Mg2ZrAu (P3) by PET-OMat, harmonic, at constant volume, on a structure that the potential relaxed and DFT didn't -> harmonic heat capacity at 298 K by a learned potential 94.4 J/(mol K)
PtAu14In (Amm2) by r²SCAN -> energy above the hull (EAH) 32 meV/atom, cohesive energy 3.55 eV atom⁻¹, density of states at the Fermi energy 0.29 per eV per atom, bare Sommerfeld coefficient 10.9 mJ/(mol K²), density 18.13 g/cc, SOC-corrected formation energy -0.044 eV atom⁻¹
In3Ag2Co2Sb3 (P3m1), at 2 gigapascals by PBEsol+DMFT -> electronic specific heat coefficient Cel/T 15.43 mJ/(mol K²)
VCo4Pt (P6/mmm) by r²SCAN -> energy above the hull (EAH) 132 meV/atom, cohesive energy 4.97 eV atom⁻¹, density of states at the Fermi energy 0.78 per eV per atom, bare Sommerfeld coefficient 11.04 mJ/(mol K²), density 11.05 g/cc, SOC-corrected formation energy -0.092 eV atom⁻¹